DFT results

When Sn3PdIrRhLa3 (P-6) is calculated with r²SCAN, the average atomic basin volume of lanthanum from Bader analysis is 21.6 Å^3, the average atomic basin volume of rhodium from Bader analysis is 21.6 Å^3, the average atomic basin volume of iridium from Bader analysis is 27.0 Å^3, the average atomic basin volume of palladium from Bader analysis is 24.9 Å^3 and the average atomic basin volume of tin from Bader analysis is 24.1 Å^3.
When HfPd6Zn5 (Cmmm) is calculated with r²SCAN, the average atomic basin volume of hafnium from Bader analysis is 12.4 Å^3, the average atomic basin volume of palladium from Bader analysis is 17.3 Å^3 and the average atomic basin volume of zinc from Bader analysis is 11.8 Å^3.
We ran r²SCAN on Cr2ScTlO8 (P-3m1) and found that its average atomic basin volume of thallium from Bader analysis is 28.0 Å^3, its average atomic basin volume of scandium from Bader analysis is 8.4 Å^3, its average atomic basin volume of chromium from Bader analysis is 7.3 Å^3 and its average atomic basin volume of oxygen from Bader analysis is 17.4 Å^3.
When C20H16Br2Fe2 (P21/c) is calculated with r2SCAN+rVV10, the average atomic basin volume of iron from Bader analysis is 10.2 Å^3, the average atomic basin volume of carbon from Bader analysis is 10.6 Å^3, the average atomic basin volume of hydrogen from Bader analysis is 6.7 Å^3 and the average atomic basin volume of bromine from Bader analysis is 36.0 Å^3.
When IrCa2C (P4/mmm) is calculated with r²SCAN, the average atomic basin volume of calcium from Bader analysis is 20.1 Å^3, the average atomic basin volume of iridium from Bader analysis is 44.5 Å^3 and the average atomic basin volume of carbon from Bader analysis is 14.7 Å^3.
When CuLiRb2H4 (Fddd) is calculated with r²SCAN, the average atomic basin volume of rubidium from Bader analysis is 30.0 Å^3, the average atomic basin volume of lithium from Bader analysis is 3.5 Å^3, the average atomic basin volume of copper from Bader analysis is 19.1 Å^3 and the average atomic basin volume of hydrogen from Bader analysis is 14.6 Å^3.
We ran r²SCAN on GaGeV8S16 (P-4m2) and found that its average atomic basin volume of gallium from Bader analysis is 12.8 Å^3, its average atomic basin volume of germanium from Bader analysis is 13.6 Å^3, its average atomic basin volume of vanadium from Bader analysis is 9.3 Å^3 and its average atomic basin volume of sulfur from Bader analysis is 22.6 Å^3.
We ran r²SCAN on CuBa2Si2O7 (P-421m) and found that its average atomic basin volume of barium from Bader analysis is 24.7 Å^3, its average atomic basin volume of copper from Bader analysis is 12.4 Å^3, its average atomic basin volume of silicon from Bader analysis is 2.9 Å^3 and its average atomic basin volume of oxygen from Bader analysis is 16.3 Å^3.